crystal, symmetry, method, result
Am2 Gd3 O10, "C2/m, #12", DFT (r2SCAN), μ_Am 4.04 μB
TaMo2Fe9, R-3m, DFT (r2SCAN), μ_Ta -0.52 μB; μ_Mo -0.05 μB
Au1 Ga2 Sr8, "Cm, #8", DFT (r2SCAN), μ_Au -0.03 μB; μ_Ga -0.07 μB
Co1 Ge1 Zn1, "P42/mmc, #131", DFT (r2SCAN), μ_Co 0.18 μB
Br8 Co2 K1 Pd1, "P-1, #2", r²SCAN+U+rVV10, μ_Co 2.54 μB; μ_Pd -0.47 μB
Fe4 V1, "I4/m, #87", DFT (r2SCAN), μ_V -1.64 μB; μ_Fe 2.63 μB
SrMnTi(PO4)3, Cc, r²SCAN+U, μ_Mn 3.30 μB
Cu1 H1 O5 S1 Tl1, "P21/m, #11", r²SCAN+U+rVV10, μ_Cu 0.74 μB
Mg2CoNb2O8, C2/c, r²SCAN+U, μ_Co 2.61 μB
B1 Eu1 O4 Sr1, "Pnma, #62", DFT (r2SCAN), μ_Eu 5.95 μB
F6 Rb3 Yb1, "P21/c, #14", DFT (r2SCAN), μ_Yb 0.96 μB
Ag3 Cl7 Ru1, "Cm, #8", r²SCAN+rVV10, μ_Ru 1.18 μB